DFT results

Within DFT-PBEsol, orthorhombic Ba3Sr3Zn2CdGa3 in Imm2 is found to have a cell volume of 731.3 Å³ and a number of formula units Z of 2. tetragonal In3SbSe2 in I4/mmm was studied in r²SCAN+rVV10, where its unit cell volume equals 308.2 Å³ and its number of formula units Z equals 2.